{"compound": "orthorhombic SrZrO3(001)/cuprite Cu2O(110) heterojunction", "method": "r²SCAN+rVV10 with HSE06 band edges", "valence offset (film less substrate) [eV]": -2.40, "conduction offset (film less substrate) [eV]": 0.956}
{"compound": "BeZn2S3", "space_group": "P3m1", "system": "at 1 GPa", "method": "r²SCAN", "volume [Å³ per atom]": 17.7}
{"compound": "SrS3O9", "space_group": "P21", "method": "r²SCAN", "electronic permittivity": 2.49, "refractive index": 1.58, "birefringence": 0.068, "reflectance below the gap": 0.050, "electronic polarisability [Å³ per formula unit]": 15.2, "highest polar longitudinal frequency [cm-1]": 1334}
{"compound": "SrCu4Al8", "space_group": "I4/mmm", "method": "r²SCAN", "states at the Fermi level per eV per atom of its element (Sr 4d)": 0.30, "states at the Fermi level per eV per atom of its element (Cu 3d)": 0.062, "states at the Fermi level per eV per atom of its element (Al 3p)": 0.17}
{"compound": "titanium oxide (Ti3O4)", "space_group": "Fmm2", "method": "r²SCAN+U", "hole mass (along a) [m_e]": 1.3, "hole mass (along c) [m_e]": 12, "hole mass (along b) [m_e]": 42}
{"compound": "CsAgTiO3", "space_group": "C2/c", "method": "r²SCAN shifted to the HSE06 gap", "onset of direct absorption at 1 per μm [eV]": 4.48, "computed onset above band gap [eV]": 1.21, "onset of direct absorption at 10 per μm [eV]": 5.05, "direct absorption at 589 nm [per μm]": 0.00, "efficiency of an ideal solar cell 0.5 μm thick by direct absorption [%]": 0.1}
{"compound": "magnesium sulfide (MgS2)", "space_group": "Pa-3", "system": "temperature: 300", "method": "Boltzmann equation in the hybrid HSE06", "mean lattice thermal conductivity in HSE06 at 300 K [W/(m K)]": 10.91, "lattice thermal conductivity in its worst direction at 300 K by the Boltzmann equation in HSE06 [W/(m K)]": 10.91, "ratio of the best direction's lattice thermal conductivity to the worst's at 300 K by the Boltzmann equation in HSE06": 1.00, "mean width of the phonons, as a share of their frequency, at 300 K by the Boltzmann equation in HSE06 [%]": 1.14, "share of the lattice thermal conductivity that is tunnelling between modes at 300 K by the Boltzmann equation in HSE06 [%]": 2.93}
{"compound": "CaYCuTeS2", "space_group": "Cmcm", "method": "r²SCAN", "density [g/cm³]": 4.34}
{"compound": "intermetallic Ba2SnBi2", "space_group": "Ibam", "method": "SevenNet-l3i5 (machine-learned potential)", "remark": "doubtful: it relaxed to a cell whose proportions differ from the given one's by over 8%", "volume [Å³ per atom]": 43.7}
{"compound": "In6N4PAs", "space_group": "P3m1", "method": "N12", "bulk modulus [GPa]": 93}
{"compound": "In", "space_group": "Fddd", "method": "r²SCAN", "formation energy [eV per atom]": 0.00}
{"compound": "barium calcium magnesium phosphide (BaCaMgP2)", "space_group": "Cmc21", "method": "r²SCAN+SOC", "remark": "The undoped crystal's own electrons and holes change the coefficient by 10 μV/K or more up to 10¹⁸ per cm³ at 900 K, and the second set's often at heavier doping and lower temperature too. Those values hang on the gap, and on giving electrons and holes the same relaxation time. r2SCAN usually makes a gap too narrow. HSE06 gives these bands a gap of 1.38 eV", "undoped conductivity over relaxation time (a, 600 K) [×10¹⁸ per Ω m s]": 0.00019, "undoped conductivity over relaxation time (a, 900 K) [×10¹⁸ per Ω m s]": 0.011, "undoped conductivity over relaxation time (b, 600 K) [×10¹⁸ per Ω m s]": 4.6e-05, "undoped conductivity over relaxation time (b, 900 K) [×10¹⁸ per Ω m s]": 0.0025, "undoped conductivity over relaxation time (c, 600 K) [×10¹⁸ per Ω m s]": 0.00014, "undoped conductivity over relaxation time (c, 900 K) [×10¹⁸ per Ω m s]": 0.0085}